DFT results

HSE06 run on hexagonal Pd2ZrSb (P63/mmc, hexagonal) finished: average DOS within approximately ±0.2 eV of the Fermi level = 0.463 states/eV per atom